## β-gallium(III) oxide
MACE-MPA-0 (machine-learned potential) results
unit cell volume (20 atoms): 218.6 Å³

## K3W5O15 (No. 127)
r²SCAN results
unit cell volume: 587.0 Å³
number of atoms in the cell: 46

## Hf6MoCu (Pmmm)
GGA-PBEsol results
unit cell volume: 153.8 Å³
number of atoms in the cell: 8

## KLiPdCl6 (No. 149)
HSE results
unit cell volume: 245.9 Å³
number of atoms in the cell: 9